Crystal, Symmetry, System, Theory, Remark, Result
CmZrO4, No. 166, -, r2SCAN, -, average Bader volume of Cm 14.5 Å3; average Bader volume of Zr 10.0 Å3; average Bader volume of O 11.9 Å3
Au5 Ca2 Ga2, No. 123, -, r2SCAN, -, occupation n_5d per Au atom 9.7; DOS-weighted average of E − E_F over occupied Au 5d states -4.85 eV; occupation n_4s per Ga atom 1.3; DOS-weighted average of E − E_F over occupied Ga 4s states -7.24 eV; occupation n_4p per Ga atom 2.8; DOS-weighted average of E − E_F over occupied Ga 4p states -3.49 eV
Ac2 H4 S2 Sr1, No. 139, for T = 600 K, r2SCAN, -, "κ_L along a 4.0 W m-1 K-1; κ_L,b 4.0 W m-1 K-1; κ_lat (c axis) 2.2 W m-1 K-1"
"BaTiO3(110) [P4mm] with a ZnCr2O4(110) [Fd-3m] overlayer, coincidence cell 3", -, -, r2SCAN+rVV10 with HSE06 band edges, -, valence band offset (ZnCr2O4 relative to BaTiO3) 1.24 eV; conduction band offset (ZnCr2O4 relative to BaTiO3) 2.21 eV
V4C2SbS, P-6m2, -, r2SCAN, -, mean atoms-in-molecules (AIM) charge on V 1.35 e; mean atoms-in-molecules (AIM) charge on C -1.80 e; mean atoms-in-molecules (AIM) charge on Sb -0.65 e; mean atoms-in-molecules (AIM) charge on S -1.16 e
Ge1 Se1 Te1, No. 71, under an applied pressure of 4.5 GPa, r2SCAN+D3(BJ), -, average DOS within approximately ±0.2 eV of the Fermi level 0.216 states/eV per atom
Cd2ZnTe2Se, Cmc21, "Te vacancy, in the growth that favours it most", r2SCAN+rVV10 with HSE06 band edges, -, defect formation energy with E_F halfway between the VBM and CBM 1.55 eV
Co1.5Ir0.5Al9, No. 14, configurationally random alloy, r2SCAN, -, mean atomic volume 15.1 Å³ per atom
F8 Ge3, No. 14, -, r2SCAN+rVV10, -, elastic modulus c44 24.7 GPa; elastic modulus c55 19.5 GPa; elastic modulus c66 14.5 GPa; elastic modulus c15 0.6 GPa; elastic modulus c25 0.5 GPa; elastic modulus c35 8.6 GPa
Pt3 S8 Ta2, No. 55, electrons as charge carriers, HSE06 + spin-orbit coupling, -, thermoelectric power at 600 K and a carrier density of 1e+18 cm⁻³ -620 uV/K; thermoelectric power at 600 K and a carrier density of 1e+19 cm⁻³ -422 uV/K; thermoelectric power at 600 K and a carrier density of 1e+20 cm⁻³ -228 uV/K; thermoelectric power at 600 K and a carrier density of 1e+21 cm⁻³ -46 uV/K
Li1 S5 Y4, No. 87, -, r2SCAN, -, free-carrier plasma energy without interband screening 4.60 eV; lowest of the three principal unscreened plasma energies 3.94 eV; energy of the lowest-lying plasmon 2.43 eV; transparency bandwidth above the plasmon resonance 1.52 eV; localised surface plasmon Q factor (−ε_1/ε_2) for 633 nm light 1.9; solar absorptivity of the opaque material 40 %
N2 S1 Ti4 Zn1, No. 187, -, r2SCAN, "metallic, and in good metals electrons carry most of the heat", ratio of bulk to shear moduli (K/G) 1.49; longitudinal sound velocity 7.72 km s⁻¹; shear-wave speed c_s 4.60 km s⁻¹; average sound speed v_avg 5.09 km s⁻¹; Debye temperature θ_D 652 K; glass limit of κ_lat 1.7 W m-1 K-1
BeTe(110) [F-43m] deposited on CdZnTe2(100) [P-4m2] [zincblende (110)], -, -, r2SCAN+rVV10, -, work of separation 0.157 J/m^2; closest atomic contact across the interface 3.84 angstrom; interface dipole Δ -0.101 eV
MoN2, P63/mmc, "(0001) surface, ending in N over Mo, from the bulk band edges", r2SCAN, -, surface ionization energy 6.72 eV
Al3 Ge1 La2 Pd4, No. 115, -, r2SCAN, -, mean atoms-in-molecules (AIM) charge on La 1.58 e; mean atoms-in-molecules (AIM) charge on Pd -1.80 e; mean atoms-in-molecules (AIM) charge on Al 1.42 e; mean atoms-in-molecules (AIM) charge on Ge -0.22 e
Rb2TlNpF8, I-4m2, -, r2SCAN+U, -, formation energy relative to the convex hull 61 meV atom⁻¹; crystallographic density D_x 5.55 g/cm³
Ba1 Cu1 La1 Se1 Te2, No. 63, -, r2SCAN+rVV10, -, maximum phonon frequency 205 1/cm; frequency of the highest longitudinal optical (LO) mode at the Γ point 205 1/cm; arithmetic mean of the phonon frequencies 102 1/cm; Debye temperature θ_D from the average phonon frequency 195 K; largest gap in the phonon spectrum 0 1/cm; zero-point energy (ZPE) 18.9 meV atom⁻¹
B2 Bi4 O9, No. 14, for T = 300 K, r2SCAN, -, median mean free path of heat carriers 10 nm; median group velocity of heat-carrying phonons 1.8 km s⁻¹; median phonon scattering time for heat-carrying modes 5.9 ps
Bi1 La1 O6 Sr2, No. 148, hole transport, HSE06 + spin-orbit coupling, -, maximum power factor per unit relaxation time (PF/τ) at room temperature 30 ×10¹⁰ W/(m K² s); maximum power factor per unit relaxation time (PF/τ) at 600 K 53 ×10¹⁰ W/(m K² s); maximum power factor per unit relaxation time (PF/τ) at 900 K 59 ×10¹⁰ W/(m K² s)
Ag2 Cd1 S4 Si1, No. 31, -, OFR2, -, median photon energy of the optical transitions 5.673 eV
C1 Ge2 Pu2 Tc2, No. 12, -, r2SCAN, -, mean atoms-in-molecules (AIM) charge on Pu 1.41 e; mean atoms-in-molecules (AIM) charge on Tc -0.01 e; mean atoms-in-molecules (AIM) charge on Ge -0.72 e; mean atoms-in-molecules (AIM) charge on C -1.36 e
Ag1 Ba2 In4 Zn3, No. 115, -, r2SCAN, -, width of the photon-energy range with hyperbolic dispersion 0.00 eV; average interband ε₂ between 800 and 2500 nm 28
ScPO4, P6422, -, r2SCAN shifted to the HSE06 gap, -, n(0) 1.54; ion-clamped dielectric constant 2.36; 589 nm refractive index 1.55; static electronic birefringence 0.011; optical anisotropy Δn (589 nm) 0.012; Abbe number (ν_d) 49
Ga4 Ir2 La1 Rh1, No. 166, -, r2SCAN, -, mean atoms-in-molecules (AIM) charge on La 1.51 e; mean atoms-in-molecules (AIM) charge on Rh -0.51 e; mean atoms-in-molecules (AIM) charge on Ir -1.28 e; mean atoms-in-molecules (AIM) charge on Ga 0.39 e